DFT results

K₃Ag₂FeCl₉ in C2/m, No. 12 / HSE06 / computed gap of one spin: 1.82 eV
Co5PtS8 in F-43m / HSE06 / computed gap of one spin: 1.29 eV
MnRhSbO₆ in P3̄1c, No. 163 / HSE06 / computed gap of one spin: 3.50 eV
Ba₃ZnFe₂O₉ in P3̄m1, No. 164 / HSE06 / computed gap of one spin: 2.46 eV
LaMn₄Se₈ in R3̄m, No. 166 / HSE06 / computed gap of one spin: 2.06 eV
LiBa₅Nb₄O₁₅ in R3̄m, No. 166 / HSE06 / computed gap of one spin: 4.04 eV
Rb₂CrI₄ in I4/mmm, No. 139 / HSE06 / computed gap of one spin: 4.56 eV
SrZn2F7 in Cmmm / HSE06 / computed gap of one spin: 7.76 eV